MgCdSSe [Pmm2]
functional: LDA
conventional cell volume (4 atoms): 97.58 Å³